DFT results

crystal  space group  case  functional  remark  site-exchange energy for two neighboring atoms [eV]
U2Co3Si  #194  single Co ↔ Si site swap, charge: 0  DFT (r2SCAN)  -  2.16
MnFe4B2P  #140  single Fe ↔ Mn site swap, charge: 0  DFT (r2SCAN)  -  -0.15
Fe2TiO5  #15  single Fe ↔ Ti site swap, charge: 0  r2SCAN+U  -  0.13
B6P  #166  single B ↔ P site swap, charge: 0  DFT (r2SCAN)  -  2.51
ordered CdTe0.5Se0.5  #156  single Cd ↔ Te site swap, charge: 0  r2SCAN+rVV10  ends as another defect, in which an exchanged atom lies far from the site that it was given  3.43
GeSb4S7  P21/m  Ge and Sb on each other's sites, charge: 0  r2SCAN+rVV10  -  -0.07
calcium ferrite-type SrIn2O4  -  single In ↔ Sr site swap, charge: 0  DFT (r2SCAN)  -  2.47
chalcopyrite CuAlTe2  -  single Al ↔ Cu site swap, charge: 0  r2SCAN+rVV10  -  0.98
GdAlO3 perovskite  -  single Al ↔ Gd site swap, charge: 0  DFT (r2SCAN)  ends as another defect, in which an exchanged atom lies far from the site that it was given  5.52
TiSe3  P21/m  Se and Ti on each other's sites, charge: 0  r2SCAN+rVV10  ends as another defect, in which an exchanged atom lies far from the site that it was given  2.97
BaFe4O7  P63/m  Ba and Fe on each other's sites, charge: 0  r2SCAN+U  ends as another defect, in which an exchanged atom lies far from the site that it was given  5.01
CaB6O10  #14  single B ↔ Ca site swap, charge: 0  DFT (r2SCAN)  ends as another defect, in which an exchanged atom lies far from the site that it was given  4.78
θ-CuAl2  -  single Al ↔ Cu site swap, charge: 0  DFT (r2SCAN)  -  1.19
BaNb2V2O11  R-3m  Nb and V on each other's sites, charge: 0  DFT (r2SCAN)  -  1.58
BaCu8P4  I4/m  Ba and Cu on each other's sites, charge: 0  DFT (r2SCAN)  ends as another defect, in which an exchanged atom lies far from the site that it was given  4.08
Ga3AlN4  Cm  Al and Ga on each other's sites, charge: 0  DFT (r2SCAN)  -  -0.04
BaTa4O6  #123  single Ba ↔ Ta site swap, charge: 0  DFT (r2SCAN)  ends as another defect, in which an exchanged atom lies far from the site that it was given  7.93